## WAs2 in C2/m
PET-OMat-S (machine-learned potential) results
unit cell volume: 208.4 Å³
number of atoms in the cell: 12
volume per atom: 17.37 Å³

## titanium copper antimonide TiCu2Sb in P4/mmm
HISS results
unit cell volume: 61.31 Å³
number of formula units Z: 1

## YPaPu2N4 in P2/m
r²SCAN results
unit cell volume: 121.8 Å³
number of atoms in the cell: 8

## Ni in Im-3m
GGA-PBEsol results
unit cell volume (2 atoms): 20.90 Å³

## Sr3Hg2 in P4/mbm
r2SCAN+rVV10 results
unit cell volume (10 atoms): 355.3 Å³

## cubic CsCaBr3
r²SCAN results
unit cell volume: 186.6 Å³
number of atoms in the cell: 5
volume per atom: 37.32 Å³

## Heusler CuRh2Sn in Fm-3m
GGA-PBE results
unit cell volume (Z = 4): 240.4 Å³

## Pd-In-Sn compound Pd2InSn2 in Pmmn
r²SCAN results
unit cell volume: 206.3 Å³
number of formula units Z: 2
volume per atom: 20.63 Å³